DFT results

We ran PBE on In$_{2}$Al$_{2}$Sb$_{3}$As (space group R3m) and found that its conventional cell volume (hexagonal axes) is 755.9 Å³ and its number of formula units Z is 3. We ran PBEsol on YNi$_{4}$Si (space group Cmmm) and found that its conventional cell volume (Z = 2) is 157.5 Å³ and its volume per atom is 13.13 Å³. We ran r2SCAN+rVV10 on Sn$_{2}$MoSe$_{2}$Te$_{4}$ (space group P3m1) and found that its conventional cell volume is 241.7 Å³, its number of atoms in the cell is 9 and its volume per atom is 26.86 Å³. We ran HSE06 on LiCu6In (space group P-6m2) and found that its conventional cell volume (Z = 1) is 107.5 Å³. We ran r2SCAN+rVV10 on In$_{2}$ZrBr$_{3}$Cl$_{3}$ (space group Cm) and found that its conventional cell volume (Z = 2) is 527.0 Å³. We ran r²SCAN on Cu2BiYSr2O7 (space group Ima2, #46) and found that its conventional cell volume is 717.1 Å³ and its number of atoms in the cell is 52. We ran r2SCAN+rVV10 on Rb$_{2}$NiBr$_{6}$ (space group Fm-3m) and found that its conventional cell volume (36 atoms) is 1053 Å³. When TiB12 (space group Fm-3m) is calculated with PET-OMat-S (machine-learned potential), the conventional cell volume (52 atoms) is 397.0 Å³. We ran PET-OMat-S (machine-learned potential) on Sn$_{5}$Se$_{2}$Te$_{3}$ (space group Immm) and found that its conventional cell volume is 615.9 Å³ and its number of formula units Z is 2. When SnHfO$_{4}$ (space group P-42$_{1}$m) is calculated with PET-MAD-S 1.6+D3(BJ) (machine-learned potential), the conventional cell volume (Z = 2) is 146.9 Å³. When Ta$_{48}$Ge$_{15}$Sb (space group P1) is calculated with r²SCAN, the conventional cell volume (64 atoms) is 1114 Å³ and the volume per atom is 17.40 Å³. We ran r²SCAN on Bi4Ni2O9 (space group P21/c) and found that its conventional cell volume is 775.8 Å³, its number of atoms in the cell is 60 and its volume per atom is 12.93 Å³. We ran r²SCAN on Pd$_{8}$Zn$_{2}$P (space group P4/mmm) and found that its conventional cell volume is 161.3 Å³ and its number of atoms in the cell is 11. When BaCaTi$_{2}$O$_{6}$ (space group P4mm) is calculated with PBE, the conventional cell volume is 130.6 Å³, the number of formula units Z is 1 and the volume per atom is 13.06 Å³. We ran r²SCAN on half-Heusler ScPtSb (space group F-43m) and found that its conventional cell volume (12 atoms) is 256.8 Å³ and its volume per atom is 21.40 Å³. We ran PBEsol on CaCu$_{2}$ (space group Imma) and found that its conventional cell volume is 212.8 Å³ and its number of atoms in the cell is 12. We ran AM05 on TiVGe$_{2}$Si$_{2}$ (space group F222) and found that its conventional cell volume (Z = 4) is 335.3 Å³. When CaCdHf2O6 (space group Pmn21) is calculated with r2SCANh, the conventional cell volume (Z = 2) is 250.0 Å³. When Lu$_{5}$CdSc$_{5}$SiO$_{18}$ (space group P1) is calculated with r2SCAN0, the conventional cell volume is 372.6 Å³, the number of formula units Z is 1 and the volume per atom is 12.42 Å³. We ran r²SCAN on MgB$_{2}$C$_{2}$ (space group Pnnm) and found that its conventional cell volume (Z = 2) is 92.00 Å³ and its volume per atom is 9.200 Å³. We ran optB88-vdW on orthorhombic GeS2 (space group Fdd2) and found that its conventional cell volume is 1854 Å³, its number of formula units Z is 24 and its volume per atom is 25.75 Å³. We ran HSE06 on HfSn$_{2}$ (space group Cmcm) and found that its conventional cell volume is 271.3 Å³ and its number of formula units Z is 4. When Zn$_{2}$SiO$_{4}$ (space group P-3m1) is calculated with SOGGA, the conventional cell volume is 148.4 Å³, the number of formula units Z is 2 and the volume per atom is 10.60 Å³. When SrV$_{2}$O$_{6}$ (space group Fm-3m) is calculated with PET-MAD-S 1.6+D3(BJ) (machine-learned potential), the conventional cell volume is 413.5 Å³, the number of atoms in the cell is 36 and the volume per atom is 11.48 Å³. When ZrWAs2O2 (space group #8) is calculated with PBE, the conventional cell volume (Z = 4) is 485.8 Å³. When NiAs-type CrSb (space group P63/mmc) is calculated with r²SCAN, the conventional cell volume (Z = 2) is 84.55 Å³. When Zn$_{6}$S$_{3}$Se$_{2}$Te (space group P-4m2) is calculated with PBEsol, the conventional cell volume (Z = 1) is 258.9 Å³ and the volume per atom is 21.58 Å³. When SrBaTi$_{2}$O$_{6}$ (space group P4/mmm) is calculated with PBEsol, the conventional cell volume is 121.8 Å³ and the number of atoms in the cell is 10. When I$_{8}$Br$_{3}$Cl (space group P1) is calculated with HSE06+D3(BJ), the conventional cell volume is 469.2 Å³ and the number of formula units Z is 1. When GeTe3 (space group P21/m) is calculated with rev-vdW-DF2, the conventional cell volume is 235.3 Å³ and the number of formula units Z is 2. When A15 Ti$_{3}$Pd is calculated with PET-MAD-S 1.6 (machine-learned potential), the conventional cell volume (8 atoms) is 128.6 Å³ and the volume per atom is 16.07 Å³. We ran r2SCAN+rVV10 on Pb$_{2}$TeSe (space group R-3m) and found that its conventional cell volume (hexagonal axes) is 377.4 Å³ and its number of formula units Z is 3.